1. magnesium selenide (100) [Fm-3m]/phosphorus(010) [Cmce]: r²SCAN+rVV10 with HSE06 band edges valence-band offset (MgSe minus P) -0.949 eV, conduction-band offset (MgSe minus P) 1.20 eV
2. Fd-3m Si(110) on I-42d AgGaS2(110): r²SCAN+rVV10 with dielectric-dependent hybrid r²SCAN band edges (remark: this method missed its lab check) valence-band offset (Si minus AgGaS2) 1.30 eV, conduction-band offset (Si minus AgGaS2) -0.24 eV
3. magnesium pyrovanadate (001) [P-1]/cadmium selenide (110) [F-43m]: r²SCAN+rVV10 with HSE06 band edges valence-band offset (Mg2V2O7 minus CdSe) -2.63 eV, conduction-band offset (Mg2V2O7 minus CdSe) 0.202 eV
4. lanthanum oxyselenide (0001) [P-3m1]/gadolinium oxide (110) [Ia-3]: r²SCAN+rVV10 with HSE06 band edges (remark: 4f levels left out) valence-band offset (La2O2Se minus Gd2O3) 1.69 eV, conduction-band offset (La2O2Se minus Gd2O3) -0.439 eV
5. I41/amd ZrSiO4(110) on Pnma Ca2Ge(100): r²SCAN+rVV10 with HSE06 band edges valence-band offset (ZrSiO4 minus Ca2Ge) -5.58 eV, conduction-band offset (ZrSiO4 minus Ca2Ge) 0.210 eV
6. CuBS2(110) [I-42d]/samarium oxysulfide (0001) [P-3m1]: r²SCAN+rVV10 with HSE06 band edges (remark: 4f levels left out) valence-band offset (CuBS2 minus Sm2O2S) 0.465 eV, conduction-band offset (CuBS2 minus Sm2O2S) -0.732 eV
7. Ge2ON2(110) [Cmc21]/BaSiN2(010) [Cmce]: r²SCAN+rVV10 with HSE06 band edges valence-band offset (Ge2ON2 minus BaSiN2) -3.44 eV, conduction-band offset (Ge2ON2 minus BaSiN2) -3.12 eV
8. gallium oxide (0001) [R-3c]/boron nitride (0001) [P63/mmc]: r²SCAN+rVV10 with HSE06 band edges valence-band offset (Ga2O3 minus BN) -0.0544 eV, conduction-band offset (Ga2O3 minus BN) -0.937 eV